| formula | symmetry | method | result |
|---|---|---|---|
| Ag6BaO4 | Pnna, #52 | DFT-r2SCAN | mean Ag on-site force constant 117 N/m; mean Ba on-site force constant 95 N/m; mean O on-site force constant 147 N/m |
| NaCs2AsO4 | P2_1/m, #11 | DFT-r2SCAN | mean Cs on-site force constant 39 N/m; mean Na on-site force constant 56 N/m; mean As on-site force constant 778 N/m; mean O on-site force constant 218 N/m |
| Ba4GeI4 | C2/m, #12 | r²SCAN+rVV10 | mean Ba on-site force constant 56 N/m; mean Ge on-site force constant 63 N/m; mean I on-site force constant 31 N/m |
| Ca2LaInSe4 | P2/m | r²SCAN+rVV10 | mean Ca on-site force constant 69 N/m; mean La on-site force constant 100 N/m; mean In on-site force constant 41 N/m; mean Se on-site force constant 67 N/m |
| Au6Cs4S5 | P31m, #157 | r²SCAN+rVV10 | mean Cs on-site force constant 28 N/m; mean Au on-site force constant 131 N/m; mean S on-site force constant 153 N/m |
| Ni4Co3 | I4/mmm, #139 | DFT-r2SCAN | mean Co on-site force constant 147 N/m; mean Ni on-site force constant 165 N/m |
| Rb2SnCl6 | Fm-3m | r²SCAN+rVV10 | mean Rb on-site force constant 20 N/m; mean Sn on-site force constant 264 N/m; mean Cl on-site force constant 74 N/m |
| BaCuPO4F | P2_12_12_1, #19 | DFT-r2SCAN | mean Ba on-site force constant 91 N/m; mean Cu on-site force constant 209 N/m; mean P on-site force constant 973 N/m; mean O on-site force constant 323 N/m; mean F on-site force constant 90 N/m |
| PuNa5O6 | C2/m, #12 | DFT-r2SCAN | mean Na on-site force constant 66 N/m; mean Pu on-site force constant 822 N/m; mean O on-site force constant 156 N/m |
| RhLa2CaO6 | P2_1/c, #14 | DFT-r2SCAN | mean Ca on-site force constant 187 N/m; mean La on-site force constant 152 N/m; mean Rh on-site force constant 524 N/m; mean O on-site force constant 153 N/m |
| WCoO3F2 | Cmcm, #63 | r²SCAN+U | mean Co on-site force constant 161 N/m; mean W on-site force constant 881 N/m; mean O on-site force constant 312 N/m; mean F on-site force constant 108 N/m |
| AlAgTeSe | I2_12_12_1, #24 | r²SCAN+rVV10 | mean Ag on-site force constant 48 N/m; mean Al on-site force constant 153 N/m; mean Te on-site force constant 131 N/m; mean Se on-site force constant 126 N/m |
| Er4Ir7Ge6 | Im-3m | DFT-r2SCAN | mean Er on-site force constant 135 N/m; mean Ir on-site force constant 208 N/m; mean Ge on-site force constant 183 N/m |
| C3H9AlCl3P | P2_1/m, #11 | r²SCAN+rVV10 | mean Al on-site force constant 264 N/m; mean C on-site force constant 755 N/m; mean P on-site force constant 520 N/m; mean H on-site force constant 221 N/m; mean Cl on-site force constant 88 N/m |
| Mn3GeC | I4/mcm, #140 | DFT-r2SCAN | mean Mn on-site force constant 190 N/m; mean Ge on-site force constant 153 N/m; mean C on-site force constant 236 N/m |
| Mg2GaSbO6 | R3 | DFT-r2SCAN | mean Mg on-site force constant 185 N/m; mean Ga on-site force constant 248 N/m; mean Sb on-site force constant 602 N/m; mean O on-site force constant 234 N/m |